{"compound": "SnMgO2", "space_group": "P21/m", "method": "rev-vdW-DF2", "cell volume [Å³]": 129.4, "number of atoms in the cell": 8, "volume per atom [Å³]": 16.18}
{"compound": "Cs3ScF6", "space_group": "Fm-3m", "method": "rSCAN", "cell volume V [Å³]": 888.1, "number of formula units Z": 4, "volume per atom [Å³]": 22.20}
{"compound": "GdIn6GaSe20", "space_group": "P1", "method": "r2SCAN+rVV10", "unit cell volume [Å³]": 791.3, "number of atoms in the cell": 28}
{"compound": "ZnCd2MgTe4", "space_group": "I-4", "method": "DFT (r2SCAN)", "cell volume (16 atoms) [Å³]": 529.1}